ZnBiAlS₄ in I-4, #82
functional: LDA
cell volume (14 atoms): 321.2 Å³

HfBe₂ in P6/mmm, #191
functional: r²SCAN+rVV10
cell volume: 38.97 Å³
number of atoms in the cell: 3
volume per atom: 12.99 Å³

Ga₂HfMoO₈ in Cm, #8
functional: PET-OMat-S+D3(BJ) (machine-learned potential)
cell volume (24 atoms): 308.3 Å³

rutile SnO₂
functional: PET-OMat-S+D3(BJ) (machine-learned potential)
cell volume (Z = 2): 74.52 Å³

Ba₂ThPoO₆ in R-3, #148
functional: r²SCAN
cell volume (hexagonal axes, Z = 3): 530.1 Å³
volume per atom: 17.67 Å³

TeMo₃O₁₂ in Pm, #6
functional: rev-vdW-DF2
cell volume (Z = 1): 200.7 Å³
volume per atom: 12.54 Å³

BaSbO₂Cl in Cmcm, #63
functional: MACE-MPA-0+D3(BJ) (machine-learned potential)
cell volume (Z = 4): 418.9 Å³

Pd₂Au₇ in P-31m, #162
functional: r²SCAN
cell volume: 152.2 Å³
number of atoms in the cell: 9

Ga₆SbAs₅ in P3m1, #156
functional: GGA-PBEsol
cell volume: 287.4 Å³
number of atoms in the cell: 12

AlBN₂ in Pmm2, #25
functional: PET-OMat-S+D3(BJ) (machine-learned potential)
cell volume: 188.4 Å³
number of atoms in the cell: 16

LiZn3GaS5 in P1
functional: r²SCAN+rVV10
cell volume: 389.4 Å³
number of formula units Z: 2

AlGa3Sb2As2 in R3m
functional: LDA
cell volume (hexagonal axes): 606.4 Å³
number of formula units Z: 3

USbTe in P4/nmm, #129
functional: MACE-MPA-0 (machine-learned potential)
cell volume: 168.3 Å³
number of formula units Z: 2

SnCd₂Se₃ in I4/mmm, #139
functional: GGA-PBE
cell volume: 298.3 Å³
number of formula units Z: 2
volume per atom: 24.86 Å³

Sc₆ZrSnO₂ in Cm, #8
functional: MACE-MPA-0 (machine-learned potential)
cell volume: 373.1 Å³
number of formula units Z: 2

MnFeO₂ in C2/m, #12
functional: r²SCAN+U
cell volume (8 atoms): 84.56 Å³

CuAuAgSn2 in P3m1
functional: HSE06
cell volume (Z = 1): 103.0 Å³

SrPd₂P₂ in P4/mmm, #123
functional: r²SCAN
cell volume: 89.40 Å³
number of formula units Z: 1

HfZrCAs in P4/mmm, #123
functional: GGA-PBEsol
cell volume (4 atoms): 64.50 Å³
volume per atom: 16.12 Å³

MgHg₃SeTe₃ in Pmm2, #25
functional: GAM
cell volume: 291.4 Å³
number of formula units Z: 1

Eu₂Mo₂O₇ in R-3m, #166
functional: r²SCAN+U
cell volume (hexagonal axes, 66 atoms): 852.1 Å³
volume per atom: 12.91 Å³

Hf₂Pd₃PtAu₂ in C222, #21
functional: vdW-DF2
cell volume: 294.2 Å³
number of atoms in the cell: 16
volume per atom: 18.38 Å³

cinnabar HgTe
functional: GGA-PBE
remark: doubtful
cell volume (6 atoms): 202.3 Å³

Mn₅Ge₃ in P6₃/mcm, #193
functional: r²SCAN
cell volume: 224.6 Å³
number of formula units Z: 2